First-principles data

| Compound | Symmetry | System | Theory | gap from the valence-band maximum to the conduction-band edge at zone-boundary k = (0.5, 0.5, 0) [eV] | Energy of the lowest conduction band near the k-point (0.47, 0.36, 0.34) above the valence-band top [eV] | gap from the valence-band maximum to the conduction-band edge at zone-boundary k = (0, 0, 0.5) [eV] | Energy of the lowest conduction band near the k-point (0.83, 0, −0.24) above the valence-band top [eV] |
|---|---|---|---|---|---|---|---|
| Zn₀.₁₄₃Mg₀.₈₅₇V₂O₆ | C2/m | random alloy | DFT-HSE06 | 4.14 | 4.15 | 4.25 | 4.44 |